1. Nb2CuSb3 [P-4m2]: PET-OMAD-S (machine-learned potential) volume of the conventional unit cell 115.7 Å³, number of formula units Z 1
2. ScGaO3 [C2/m]: PBE0 volume of the conventional unit cell 235.6 Å³, number of formula units Z 4, volume per atom 11.78 Å³
3. Mg2ZnN2 [Cc]: HSE volume of the conventional unit cell (Z = 4) 232.8 Å³
4. magnesium selenide [Pmmn]: r²SCAN+rVV10 volume of the conventional unit cell 332.6 Å³, number of formula units Z 6